Calculated properties

| Formula | Symmetry | Method | Result |
|---|---|---|---|
| YCuTe2 | P3m1 | the study of doping limits (r²SCAN+rVV10, against HSE06's band edges) | p-type doping limit above the VBM -0.19 eV; n-type pinning energy below the CBM 0.93 eV; lower of the n-type and p-type doping limits -0.19 eV |
| CuGaSnSe4 | I-4, tetragonal | the study of doping limits (r²SCAN, against HSE06's band edges) | p-type doping limit above the VBM 0.27 eV; n-type pinning energy below the CBM 0.374 eV |